Simulation summary

Ta<sub>3</sub>Mo<sub>2</sub>CN<sub>4</sub> (P3m1); HSE06 hybrid DFT; density of states within about 0.2 eV of the Fermi energy 0.168 states/eV per atom; shear modulus (VRH average) 252.2 GPa; VRH-averaged elastic modulus E 618.0 GPa; elastic modulus C<sub>11</sub> 695.3 GPa; elastic modulus C<sub>12</sub> 203.9 GPa; elastic modulus C<sub>13</sub> 178.2 GPa
Ni<sub>2</sub>InAuSn<sub>2</sub> (P-4m2), same cell size and shape as Cu<sub>2</sub>InAuSn<sub>2</sub>; DFT (PBEsol); lowest optical phonon frequency at Γ (imaginary shown as negative) 63.70 cm^-1
Ag<sub>2</sub>Ga<sub>2</sub>SeS<sub>3</sub> (C2), V<sub>S</sub>, Wyck. 4c, x/a = 0.25, y/b = 0.23, z/c = 0.29; HSE06 hybrid DFT; E(2+/0) - E<sub>VBM</sub> 0.81 eV; E<sub>CBM</sub> - E(2+/0) 1.22 eV; E(0/-) - E<sub>VBM</sub> 1.71 eV; E<sub>CBM</sub> - E(0/-) 0.32 eV
SrZrNbIr2 (I-4m2); r2SCAN meta-GGA; CIE L* 70; a* coordinate in CIELAB color space 1; CIELAB b* (+ yellow, − blue) -3; chroma in the CIE L*a*b* colour space 3
Ga<sub>2</sub>SnF<sub>8</sub> (P-3m1); r2SCAN meta-GGA; occupation n_4s per Ga atom 0.4; normalized first moment of the occupied Ga 4s projected density of states about the VBM -7.13 eV; occupation n_4p per Ga atom 0.6; normalized first moment of the occupied Ga 4p projected density of states about the VBM -4.76 eV; occupation n_5s per Sn atom 1.8; normalized first moment of the occupied Sn 5s projected density of states about the VBM -2.85 eV
K<sub>2</sub>AlF<sub>5</sub> (P4/mmm); r2SCAN meta-GGA; D<sub>calc</sub> 2.59 g/cm³; signed distance to the hull of all other phases (positive above) 10 meV atom⁻¹; cohesive energy E<sub>c</sub> 4.73 eV per atom; vs measured: K2AlF5 (K2AlF5-3, orthorhombic Pbcn): density 2.97 g/cm³ (single crystal, 293 K, X-ray density, single-crystal X-ray diffraction)
HgGa<sub>4</sub>P<sub>4</sub>Se (R3m); r2SCAN meta-GGA; ΔH<sub>f</sub> -0.4 eV per atom
La<sub>2</sub>Ni<sub>3</sub>PdGa<sub>2</sub> (P3m1); r2SCAN meta-GGA; unscreened intraband plasma energy 4.47 eV; minimum unscreened plasma energy over polarizations 3.28 eV; energy of the lowest-lying plasmon 12.54 eV; plasmonic figure of merit −ε′/ε″ at 633 nm 0.06; solar absorptance of an opaque sample 41 %; visible transmittance T<sub>vis</sub> at a film thickness of 10 nm 28 %